First-principles data

| crystal | symmetry | theory | result |
|---|---|---|---|
| hexagonal WPtS4 | P-6m2 | PBE+D3(BJ) | unit-cell volume 108.6 Å³; number of atoms in the cell 6; volume per atom 18.10 Å³ |
| GdMgAsO | P4/nmm | MACE-MPA-0 (machine-learned potential) | unit-cell volume 150.9 Å³; number of atoms in the cell 8; volume per atom 18.86 Å³ |
| hcp Ru | P6_3/mmc | GFN1-xTB (tight binding) | unit-cell volume 28.13 Å³; number of atoms in the cell 2; volume per atom 14.07 Å³ |
| tetragonal PdAg4Au4 | I4/mmm | r²SCAN | unit-cell volume 307.8 Å³; number of atoms in the cell 18 |
| triclinic AgInP2Se5S | P1 | HSE06+D3 | unit-cell volume (Z = 1) 249.4 Å³ |
| orthoferrite SmFeO3 | Pnma | revTPSS | unit-cell volume 232.6 Å³; number of formula units Z 4 |
| rhombohedral HgGe2Si20P6H6 | R-3 | r²SCAN | unit-cell volume (hexagonal axes, Z = 3) 2284 Å³ |
| monoclinic Ge4Si3C | Pm | GGA-PBEsol | unit-cell volume 148.1 Å³; number of formula units Z 1; volume per atom 18.51 Å³ |
| cubic HgI | F-43m | r2SCAN+D3(BJ) | unit-cell volume 368.4 Å³; number of atoms in the cell 8 |
| rhombohedral LiGa4GeO8 | R3m | r²SCAN | unit-cell volume (hexagonal axes, 42 atoms) 428.8 Å³; volume per atom 10.21 Å³ |
| orthorhombic Fe5Ga3Ge2 | Cmcm | r²SCAN | unit-cell volume (40 atoms) 550.8 Å³ |
| dehydroxylated pyrophyllite (Al2Si4O11) | P-1 | r2SCAN+U+rVV10 | unit-cell volume 217.1 Å³; number of atoms in the cell 17; volume per atom 12.77 Å³ |
| SrMnHgGa2 | P4/mmm | r²SCAN | unit-cell volume (5 atoms) 115.5 Å³ |
| monoclinic KEuGeS4 | P2_1 | rev-vdW-DF2 | unit-cell volume 356.6 Å³; number of formula units Z 2; volume per atom 25.47 Å³ |
| KSr3Br7 | C2/m | r2SCAN+rVV10 | unit-cell volume (22 atoms) 759.9 Å³; volume per atom 34.54 Å³ |
| orthorhombic Sr2Cu3O5 | Cmmm | GGA-PBEsol | unit-cell volume 258.6 Å³; number of formula units Z 2; volume per atom 12.93 Å³ |